With r²SCAN with HSE06 band edges, we obtain for Al on Zr's site in ZrO2 [Pca21] (in the growth that favours it most) (remark: further charges may be stable) a formation energy for E_F in the middle of the band gap of 1.09 eV.